First-principles data

NaSr$_3$GaSb$_2$Te$_2$ (P2$_1$/c, No. 14), neutral Te-site vacancy ($\mathrm{V_{Te}}$), Te-rich by r²SCAN+rVV10 -> defect formation energy 4.60 eV
Sc$_3$IrGa$_5$ (P$\bar{6}$2m, No. 189) by r2SCAN -> density of states at the Fermi energy 0.29 per eV per atom
ZrAu (P4/nmm, No. 129) by PBEsol -> average volume per atom 19.3 Å^3/atom
AgHg$_2$BS$_4$ (Pmn2$_1$, No. 31), Ag on the Hg site ($\mathrm{Ag_{Hg}}$) by HSE06 -> ε(+/-) − E$_v$ 0.41 eV, E$_c$ − ε(+/-) 1.23 eV